DFT results

Cu2HfTe2Se [C2/m], at 600 K; r2SCAN; median mean free path of heat carriers: 28 nm; median speed of heat-carrying phonons: 1.7 km/s; median τph (heat carriers): 16 ps
Ag2Sr2O3 [P21/c]; the learned potential PET-MAD, at its own relaxed structure and not DFT's; mean atomic volume of the MLFF-optimized structure: 16.48 Å³/atom; MLIP formation energy (MLIP-relaxed structures): -1.701 eV per atom; ΔE_MLIP vs. competing phases (all phases MLIP-relaxed): 118 meV/atom
TiGeSi [Fdd2], spin-orbit: if heavy; phonons alone in r²SCAN, at 300 K; phonon-limited electrical resistivity at room temperature: 13.19 micro-ohm cm; r2SCAN electron mean free path at room temperature, including any spin-orbit correction: 11.0 nm
Cr5MnCo6 [Cmmm]; r2SCAN; minimum chromium–cobalt bond distance d_min: 2.44 Å; minimum manganese–cobalt bond distance d_min: 2.46 Å
ilmenite potassium metaantimonate; r2SCAN; r2SCAN high-frequency relative permittivity: 3.02
Y3TaO7 [Cmcm], -2% biaxial strain in the (010) plane; PET-OMat-S (machine-learned potential); E_strain: 10.75 meV/atom; average in-plane normal stress (+ tensile, − compressive): -6.581 GPa
Sc2InS [R-3m]; r2SCAN; maximum phonon energy: 45 meV
Ag3SiF7 [Cm], ε_biax = +4.5% in the (100) plane, all other strains zero; HSE06+BSE; binding energy Eb of the lowest-energy direct exciton: 1.812 eV; first bright exciton energy EX: 2.100 eV
NaZnP [P63/mmc]; r2SCAN; calculated density: 3.32 g/cc; formation energy ΔEcp relative to the most competing phases: -104 meV/atom; atomisation energy per atom: 2.53 eV per atom
In4Ga3P6As [Cm], neutral Ga-on-In antisite (site 4 of 4), 42-atom cell; HISS; calculated largest eigenvalue gap in the neighborhood of the Fermi level: 1.373 eV; calculated occupied-unoccupied gap: 1.373 eV
Sr3ZnRhO6 [R-3c]; HSE06; conduction-band effective mass: 4.50 m0
Mg2AlCr3S8 [R-3m], temperature: 600 K; r2SCAN; frequency at 50% cumulative lattice thermal conductivity: 64 cm-1; frequency at 90% cumulative lattice thermal conductivity: 180 cm-1
ZnPt(CN)4 [P42/mcm], (100) surface, ending in half a plane of Zn over 2 N, from the bulk band edges; HSE06; VBM depth below vacuum: 8.6 eV
wadsleyite-type zinc silicate; r2SCAN; position of the strongest infrared absorption band: 877 cm-1; integrated intensity of the strongest infrared absorption band: 971 km/mol; total IR intensity: 4926 km/mol; maximum polar-mode LO frequency ωLO: 1002 cm-1
HfPd8 [I4/mmm]; r2SCAN; CIE 1976 lightness: 79; colour parameter a*: 0.00; b*: 3; chroma C*: 3
Ba2AlNpTe5 [Cmc21]; r²SCAN+rVV10; Np-site μ_spin magnitude (incl. SOC): 3.67 Bohr magnetons